At the r2SCAN+U level, BaCr(AsO4)2 [C2/m] (at 300 K) shows a lattice thermal conductivity along the a axis of 2.3 W/mK, a lattice thermal conductivity κl in the b direction of 3.7 W/mK and a lattice part of the thermal conductivity along c of 1.7 W/mK.